First-principles data

r²SCAN run on tetragonal ErCu2Si2(101) (I4/mmm, no. 139), a half-occupied layer of Er termination above Cu finished: work function = 3.3 eV
r2SCAN+SOC run on tetragonal SrRh2SiGe(110) (P4/nmm, no. 129), d_slab = 4.2 Å finished: work function = 3.6 eV
r²SCAN run on orthorhombic NiRhB(010) (Pnma, no. 62), treated as non-magnetic finished: work function = 4.9 eV
GGA-PBEsol run on cubic In3Sn(111) (Pm-3m, no. 221), d_slab = 10.8 Å finished: work function = 3.9 eV
r²SCAN run on rhombohedral Fe3Co2(0001) (R-3m, no. 166) finished: work function = 4.0 eV
HSE06 run on cubic PdNiSb(110) (F-43m, no. 216), d_slab = 4.1 Å (remark: doubtful) finished: work function = 4.7 eV
HSE06 run on tetragonal Hf2NbGa(110) (P4/mmm, no. 123), d_slab = 4.9 Å finished: work function = 4.3 eV
r2SCAN+rVV10 run on orthorhombic Ta3NbB(131) (Cmcm, no. 63) finished: work function = 4.3 eV
r²SCAN run on Zr8Pd3Zn (P4/mmm), (001) surface, ending in Zn over Zr finished: work function = 4.0 eV
r²SCAN run on quadruple perovskite SrCu3Fe4O12 (Im-3), (100) surface, ending in SrCu3O4 over 4 O finished: work function = 3.7 eV
HSE06+D3(BJ) run on monoclinic MoReS3Se (P2/m, no. 10), nanosheet, 1-layer (remark: doubtful) finished: work function = 4.8 eV
AM05 run on Sc4CoPd2Zn (R-3m), (10-10) surface, 5.3 Å film finished: work function = 2.8 eV
r²SCAN run on tetragonal HfZrAg(110) (P4/mmm, no. 123), d_slab = 9.0 Å finished: work function = 3.8 eV
r²SCAN run on Y2Mn3Ge (R-3m), (10-11) surface finished: work function = 3.0 eV
HSE06 run on orthorhombic CoNi2(001) (Immm, no. 71), d_slab = 3.7 Å (remark: doubtful: the cells may be in different spin or electronic states, so their differences needn't come from the stated change) finished: work function = 3.9 eV
GGA-PBEsol run on Sr5CaZn4 (P4/mmm), (110) surface, 5.4 Å film finished: work function = 2.7 eV
r²SCAN run on rhombohedral Au2InSn(11-20) (R3m, no. 160), d_slab = 4.0 Å finished: work function = 4.4 eV
r²SCAN run on tetragonal LaNiPN(001) (P4/nmm, no. 129), N termination above La finished: work function = 2.0 eV
r²SCAN run on tetragonal Nb8V(107) (I4/mmm, no. 139) finished: work function = 4.3 eV
r²SCAN run on YNi2 (Fd-3m), (111) surface, ending in Y over 3 Ni finished: work function = 2.6 eV
LDA run on Mg5Ga2 (C2/c), (001) surface, 9.1 Å film finished: work function = 3.5 eV
r²SCAN run on orthorhombic Mn3Pt5(221) (Cmmm, no. 65) finished: work function = 5.0 eV
r2SCAN+rVV10 run on tetragonal Eu3Bi2S4F4(103) (I4/mmm, no. 139), S (out of SF) termination above Bi, F (out of SF) and Eu finished: work function = 3.9 eV
r²SCAN run on tetragonal Fe6AlGe(100) (P4/mmm, no. 123), 4 Fe termination above Fe2AlGe finished: work function = 4.6 eV